Computed values

With r2SCAN+rVV10 with HSE06 band edges, we obtain for a tellurium-on-cadmium antisite in ordered Hg0.25Cd0.75Te (space group P-43m, cubic) (growth conditions giving the lowest defect formation energy) (remark: further charges may be stable) a formation energy with Fermi level at valence band top (charge +3) of 1.55 eV, a formation energy with Fermi level at valence band top (charge +2) of 0.93 eV, a formation energy with Fermi level at valence band top (charge +1) of 1.11 eV, a formation energy with Fermi level at valence band top (charge 0) of 1.49 eV, a formation energy with Fermi level at valence band top (charge -1) of 2.61 eV and a formation energy with Fermi level at valence band top (charge -2) of 3.69 eV.

Calculations on CaAg2Sn3 (space group Immm, orthorhombic) with r2SCAN meta-GGA yield a states at the Fermi level per eV per atom of its element (Ca 3d) of 0.36, a states at the Fermi level per eV per atom of its element (Ag 4d) of 0.062, a states at the Fermi level per eV per atom of its element (Sn 5s) of 0.082 and a states at the Fermi level per eV per atom of its element (Sn 5p) of 0.43.

Calculations on interstitial hydrogen in Y(SeO3)F (space group P2_1/m, monoclinic) with HSE06 hybrid DFT yield a transition level above valence band (+1/0) of 2.84 eV, a transition level below conduction band (+1/0) of 2.66 eV, a transition level above valence band (0/-1) of 3.19 eV and a transition level below conduction band (0/-1) of 2.31 eV.

With r2SCAN meta-GGA, we obtain for LiRuF5 (space group C2/c, monoclinic) a net moment of 0.00 μB per atom.